Computed values

r2SCAN+rVV10 shifted to the HSE06 gap predicts that ordered CdTe$_{0.8}$Se$_{0.2}$ (P3m1, #156) has a refractive index at long wavelengths of 2.63, an electronic permittivity of 6.94, a refractive index at 589 nm of 2.89, a birefringence at long wavelengths of 0.032, a birefringence at 589 nm of 0.012 and an onset of direct absorption at 1 per μm of 1.38 eV.

r2SCAN+rVV10 shifted to the HSE06 gap predicts that RbSbS$_{2}$ (P$\bar{1}$, #2) has a refractive index at long wavelengths of 2.40, an electronic permittivity of 5.75, a refractive index at 589 nm of 2.61, a birefringence at long wavelengths of 0.422, a birefringence at 589 nm of 0.596 and an onset of direct absorption at 1 per μm of 2.78 eV.

r2SCAN shifted to the HSE06 gap predicts that FeSbSe (P21/c) has a refractive index at long wavelengths of 4.33, an electronic permittivity of 18.8, a refractive index at 589 nm of 5.35, a birefringence at long wavelengths of 0.076, a birefringence at 589 nm of 0.721 and an onset of direct absorption at 1 per μm of 1.48 eV.

r2SCAN+rVV10 shifted to the HSE06 gap gives C$_{3}$H$_{7}$Br$_{2}$NO$_{2}$Pb (P2$_{1}$/c, #14) a refractive index at long wavelengths of 1.93, an electronic permittivity of 3.74, a refractive index at 589 nm of 2.01, a birefringence at long wavelengths of 0.145, a birefringence at 589 nm of 0.221 and a Abbe number of 14.

r2SCAN+U shifted to the HSE06 gap gives Co3TeO6 (C2/c) a refractive index at long wavelengths of 2.02, an electronic permittivity of 4.08, a refractive index at 589 nm of 2.08, a birefringence at long wavelengths of 0.047, a birefringence at 589 nm of 0.051 and a Abbe number of 23.

r2SCAN shifted to the HSE06 gap predicts that LiGdNiPb (F$\bar{4}$3m, #216) has a refractive index at long wavelengths of 4.77, an electronic permittivity of 22.7, a refractive index at 589 nm of 3.79, an onset of direct absorption at 1 per μm of 1.11 eV, a theoretical onset above band gap of 0.67 eV and an onset of direct absorption at 10 per μm of 1.15 eV.

r2SCAN shifted to the HSE06 gap predicts that NaBiCdO$_{4}$ (Imma, #74) has a refractive index at long wavelengths of 1.97, an electronic permittivity of 3.90, a refractive index at 589 nm of 2.08, a birefringence at long wavelengths of 0.127, a birefringence at 589 nm of 0.147 and an onset of direct absorption at 1 per μm of 2.78 eV.

r2SCAN+rVV10 shifted to the HSE06 gap predicts that TlBr$_{2}$F (C2/m, #12) has a refractive index at long wavelengths of 2.00, an electronic permittivity of 4.01, a refractive index at 589 nm of 2.13, a birefringence at long wavelengths of 0.205, a birefringence at 589 nm of 0.239 and an onset of direct absorption at 1 per μm of 2.77 eV.

r2SCAN shifted to the HSE06 gap predicts that CaP$_{6}$N$_{12}$H$_{4}$ (Cmce, #64) has a refractive index at long wavelengths of 1.90, an electronic permittivity of 3.60, a refractive index at 589 nm of 1.92, a birefringence at long wavelengths of 0.030, a birefringence at 589 nm of 0.035 and a Abbe number of 49.

r2SCAN+rVV10 shifted to the HSE06 gap predicts that Li(H$_{2}$S)(SH) (C2/m, #12) has a refractive index at long wavelengths of 1.75, an electronic permittivity of 3.08, a refractive index at 589 nm of 1.80, a birefringence at long wavelengths of 0.156, a birefringence at 589 nm of 0.178 and a Abbe number of 27.

r2SCAN+rVV10 shifted to the HSE06 gap predicts that ScGaI$_{4}$ (C2/m, #12) has a refractive index at long wavelengths of 2.45, an electronic permittivity of 5.98, a refractive index at 589 nm of 3.00, a birefringence at long wavelengths of 0.389, a birefringence at 589 nm of 1.176 and an onset of direct absorption at 1 per μm of 1.97 eV.

r2SCAN+rVV10 shifted to the HSE06 gap predicts that C$_{10}$H$_{8}$ClNO (P$\bar{1}$, #2) has a refractive index at long wavelengths of 1.90, an electronic permittivity of 3.61, a refractive index at 589 nm of 1.98, a birefringence at long wavelengths of 0.608, a birefringence at 589 nm of 0.717 and a Abbe number of 15.

r2SCAN+rVV10 shifted to the HSE06 gap gives Rb2Na2PuSe4 (C2/m) a refractive index at long wavelengths of 2.31, an electronic permittivity of 5.35, a refractive index at 589 nm of 2.36, a birefringence at long wavelengths of 0.231, a birefringence at 589 nm of 0.486 and an onset of direct absorption at 1 per μm of 1.45 eV.

r2SCAN+U+rVV10 shifted to the HSE06 gap gives Mg$_{2}$NiI$_{6}$ (P$\bar{3}$1m, #162) a refractive index at long wavelengths of 2.13, an electronic permittivity of 4.53, a refractive index at 589 nm of 2.22, a birefringence at long wavelengths of 0.054, a birefringence at 589 nm of 0.067 and a Abbe number of 12.

r2SCAN shifted to the HSE06 gap+SOC gives AuGaI4 (I-4) a refractive index at long wavelengths of 2.28, an electronic permittivity of 5.18, a refractive index at 589 nm of 2.44, a birefringence at long wavelengths of 0.005, a birefringence at 589 nm of 0.024 and an onset of direct absorption at 1 per μm of 2.62 eV.

r2SCAN+rVV10 shifted to the HSE06 gap gives HgGa$_{2}$I$_{2}$ (R$\bar{3}$m, #166) a refractive index at long wavelengths of 3.50, an electronic permittivity of 12.3, a refractive index at 589 nm of 4.81, a birefringence at long wavelengths of 0.672, a birefringence at 589 nm of 1.556 and an onset of direct absorption at 1 per μm of 1.78 eV.